Simulation summary

Task: estimate the DFT (LDA) result for α-GeSe (Pnma).
Answer: conventional cell volume 171.0 Å³ and number of atoms in the cell 8

Q: What does r2SCAN+U give for Ni₂HfGeO₆ (R3, no. 146)?
A: The cell volume V (hexagonal axes, 30 atoms) is 309.6 Å³.